Ag2InAlO4 (P-3m1) was studied in DFT-r2SCAN, where its convex hull distance ΔE_hull equals 96 meV per atom, its E_coh equals 4.50 eV/atom and its mass density equals 6.82 g cm⁻³.
Ba3Ga2Sb4 (C2/m, monoclinic) was studied in r²SCAN+rVV10, where its imaginary dielectric function ε2 (interband only) at 0.5 eV equals 8.1, its imaginary dielectric function ε2 (interband only) at 0.75 eV equals 7.7, its imaginary dielectric function ε2 (interband only) at 1 eV equals 9.3, its imaginary dielectric function ε2 (interband only) at 1.25 eV equals 11, its imaginary dielectric function ε2 (interband only) at 1.5 eV equals 11 and its imaginary dielectric function ε2 (interband only) at 2 eV equals 12.
Sc2Ru3Al (P63/mmc, hexagonal) was studied in DFT-r2SCAN, where its Sc-site Vzz equals 0.09 ×10²¹ V/m², its EFG asymmetry parameter η at the Sc site equals 0.00, its magnitude of the Sc quadrupole coupling constant equals 0.498 MHz, its highest NQR transition frequency for Sc equals 0.107 MHz, its Ru-site Vzz equals -6.59 ×10²¹ V/m² and its EFG asymmetry parameter η at the Ru site equals 0.78.
C16H12ClNO2S (Cc) was studied in DFT-HSE06, where its calculated Eg (direct) equals 2.27 eV and its calculated band gap with SOC equals 2.13 eV.
Within r²SCAN+rVV10, monolayer SnS2 on Os(0001) (remark: the sheet didn't stay whole) is found to have an ideal work of separation (unrelaxed) of 7.07 J m-2, a height of the monolayer above the substrate surface of 1.72 angstrom, a work function Φ of the contact of 5.41 eV and a vacuum level (VL) shift due to the added sheet of 0.294 eV.
ScF3 (P6/mmm) was studied in DFT-r2SCAN, where its electronic band gap at the r2SCAN level without SOC equals 6.99 eV.
Within DFT-r2SCAN, a (10-11) slab of Hf2S (P63/mmc, hexagonal) (outermost layer HfS, subsurface Hf) is found to have a vacuum work function of 4.12 eV.
Within DFT-r2SCAN, Zn3Mo2O9 (P21/m, monoclinic) is found to have a C44 of 35.1 GPa, a C55 of 19.4 GPa, a C66 of 26.1 GPa, a C15 of -1.9 GPa, a C25 of -0.9 GPa and a C35 of -0.4 GPa.
Within DFT-r2SCAN, Sr2Pd4In3Ge (P-4m2) is found to have a real dielectric function ε1(633 nm) of -13 and an imaginary part of the dielectric constant at a wavelength of 633 nm of 9.1.
Cr8O21 (P-1, triclinic) was studied in DFT-HSE06, where its largest unsigned sphere-projected magnetic moment among chromium sites equals 2.33 μB.
Within DFT-r2SCAN, Mo3Al2Si4 (C2) is found to have a ħω_p (intraband, unscreened) of 2.66 eV, a lowest principal unscreened plasma frequency of 1.98 eV, a first (lowest) plasmon energy of 21.37 eV, an absorptance averaged over the solar spectrum in the opaque limit of 55 %, a luminous transmittance T_lum for a 10 nm thin film of 23 % and a width of the hyperbolic region of 0.00 eV.
Within DFT-r2SCAN, α-LaS2 (P21/c, monoclinic) (T = 600 K) is found to have a lattice thermal conductivity along the a axis of 1.5 W m-1 K-1, a lattice thermal conductivity along the b axis of 1.6 W m-1 K-1 and a κ_lat (c axis) of 1.5 W m-1 K-1.
GaNbWS5 (P1, triclinic) was studied in r²SCAN+rVV10, where its volume equals 19.5 A^3/atom.
Within AMSET without the carriers' screening of phonons (r²SCAN's bands fitted to HSE06's, with spin-orbit coupling), Ba2Zn2Sb2O (P63/mmc, hexagonal) is found to have a Fröhlich scattering fraction for holes in the impurity-free crystal at 600 K of 99 %, a p-type power factor anisotropy at 600 K (AMSET, best-axis peak over worst-axis value at the same doping) of 2.8, a doping-optimised p-type AMSET power factor along the most favourable axis at 600 K of 9.1 μW/(cm K²), an AMSET-predicted p-type electrical conductivity at a carrier density of 10¹⁹ cm⁻³ and T = 600 K of 82 S/cm and an AMSET-calculated mobility at 600 K for a hole concentration of 10¹⁹ cm⁻³ of 51 cm2/V·s.
C16H14N2OS (P21, monoclinic) was studied in r²SCAN + SOC, where its valence-band spin splitting equals 0.00 meV and its conduction band spin-splitting energy equals 0.00 meV.
Within DFT-HSE06, RbHg2MnBr8 (P-1, triclinic) is found to have a largest unsigned sphere-projected magnetic moment among manganese sites of 3.93 μB.